DFT results

MACE-MPA-0 (machine-learned potential) predicts that O6RuSnSr2 (space group P4/mmm, no. 123) has a volume of the unit cell (10 atoms) of 133.1 Å³ and a volume per atom of 13.31 Å³. revTPSS gives CaGeIr2Ti (space group I-4m2, no. 119) a unit cell volume (Z = 2) of 182.7 Å³. r2SCAN+rVV10 gives KTiIO6 (space group P312) a unit cell volume (9 atoms) of 134.2 Å³ and a volume per atom of 14.91 Å³. r2SCAN+rVV10 predicts that AgBa4BrI2 (space group P2/m, no. 10) has a unit cell volume (8 atoms) of 324.8 Å³. hybrid DFT (HSE06) gives GaLa2Si2 (space group P4/mbm, no. 127) a volume of the unit cell of 241.7 Å³, a number of atoms in the cell of 10 and a volume per atom of 24.17 Å³. DFT (PBE) gives CGeSi2 (space group P3m1, no. 156) a unit cell volume (4 atoms) of 61.86 Å³. RPBE gives AlCd (space group R-3m, no. 166) a unit-cell volume (hexagonal axes) of 123.3 Å³ and a number of atoms in the cell of 6. r2SCAN+rVV10 predicts that Cs2TlSb (space group P21/m) has a unit-cell volume of 382.9 Å³, a number of atoms in the cell of 8 and a volume per atom of 47.86 Å³. DFT (r2SCAN) predicts that BaZrP2 (space group R-3m) has a unit cell volume (hexagonal axes) of 300.1 Å³ and a number of formula units Z of 3. DFT (PBEsol) gives GeO8Si2Zr (space group I-42m, no. 121) a unit cell volume (24 atoms) of 230.6 Å³. r2SCAN+D4 predicts that cobalt diphosphide (space group P21/c, no. 14) has a unit cell volume (Z = 4) of 153.6 Å³. MACE-MPA-0 (machine-learned potential) gives HfMoN2 (space group P-3m1) a unit cell volume (4 atoms) of 45.07 Å³ and a volume per atom of 11.27 Å³.